Calculated properties

[r²SCAN+U] PuRbCl5 in #15: formation energy = -2.1 eV/atom
[r²SCAN+rVV10 and r²SCAN] ordered MoTe1.5Se0.5 in #156: mean longitudinal polar phonon = 30 meV
[DFT-r2SCAN] BiGa2Pt3 in #63: states at Fermi level with spin-orbit coupling = 0.39 per eV per atom
[MACE-MPA-0 (machine-learned potential)] MnRhCaSi2 in #119: lowest optical phonon at the zone centre (negative if imaginary) = 143.3 cm⁻¹
[DFT (LDA)] FeGaZn3O6 in #160 (remark: doubtful: it includes the strain energy of another functional's geometry): formation energy = -1.8 eV/atom
[r²SCAN+U shifted to the HSE06 gap] Li3Cr2(CO3)2(PO4)2 in P1: refractive index at 589 nm (at 16° from b) = 1.47, refractive index at 589 nm (at 25° from c) = 1.78, refractive index at 589 nm (at 33° from a) = 1.76
[r²SCAN+SOC] AlRhFeTi in #216 (remark: The undoped crystal's own electrons and holes change the coefficient by 10 μV/K or more up to 10¹⁹ per cm³ at 600 K and up to 10²⁰ at 900 K, and the second set's often at heavier doping and lower temperature too. Those values hang on the gap, and on giving electrons and holes the same relaxation time. HSE06 gives these bands a gap of 1.28 eV): undoped Seebeck coefficient (300 K) = 114 μV/K, undoped Seebeck coefficient (600 K) = 69 μV/K, undoped Seebeck coefficient (900 K) = 55 μV/K
[DFT-r2SCAN] LuGa3O6 in C2/c: volume = 11 Å³/atom
[r²SCAN+rVV10 shifted to the HSE06 gap] ordered Hg0.5Cd0.5Br2 in #115: onset of direct absorption at 1 per μm = 2.88 eV, calculated onset above band gap = 0.03 eV, onset of direct absorption at 10 per μm = 3.61 eV, direct absorption at 589 nm = 0.00 per μm, efficiency of an ideal solar cell 0.5 μm thick by direct absorption = 5.8 %
[r²SCAN+rVV10 with HSE06 band edges] cesium fluoride (110)/calcium orthostannate (010) interface: valence offset (film less substrate) = -2.15 eV, conduction offset (film less substrate) = 0.717 eV
[DFT-r2SCAN] IrCoCaGe2 in #119: states at the Fermi level per eV per atom of its element (Ca 3d) = 0.18, states at the Fermi level per eV per atom of its element (Co 3d) = 0.52, states at the Fermi level per eV per atom of its element (Ir 5d) = 0.26, states at the Fermi level per eV per atom of its element (Ge 4s) = 0.031, states at the Fermi level per eV per atom of its element (Ge 4p) = 0.17
[r²SCAN+U] LiNpCl5 in C2/c: mean Bader basin volume (Li) = 3.8 Å³, mean Bader basin volume (Np) = 18.6 Å³, mean Bader basin volume (Cl) = 35.6 Å³
[r²SCAN with HSE06 band edges] Mg6Se5S in C2/m, N on Se's site, site 4g at 0 0.33 0, in the growth that favours it most: formation energy with Fermi level in mid gap = 1.17 eV
[DFT-HSE06] GaAu2CdBa in #119: density of states within about 0.2 eV of the Fermi level = 0.435 states/eV per atom
[r²SCAN+DMFT at 600 K with a fixed double counting, paramagnetic] CoMnB in #51, double counting: fixed, bands: r2scan, kelvin: 600: paramagnet's gap by DMFT = 0.0 eV, instantaneous local moment by DMFT = 2.86 μB
[r²SCAN+SOC] AlCsO2 in #227, electrons as charge carriers: highest power factor over relaxation time (with a coefficient of at least 100 microvolt per K, 300 K) = 2.5 ×10¹⁰ W/(m K² s)